When Mg$_3$ZnO [No. 221] is calculated with r2SCAN meta-GGA, the unit cell volume (5 atoms) is 75.29 Å³. When NaFeSb2O6 [R3] is calculated with DFT (PBEsol) (remark: not the ground state; doubtful: it relaxed to a cell whose proportions differ from the given one's by over 8%), the cell volume V (hexagonal axes) is 393.6 Å³ and the number of atoms in the cell is 30. We ran r2SCAN meta-GGA on MoZn [No. 139] and found that its unit cell volume is 237.4 Å³ and its number of formula units Z is 8. When BaAlGaSe$_4$ [No. 40] is calculated with SOGGA11, the unit cell volume (28 atoms) is 986.7 Å³.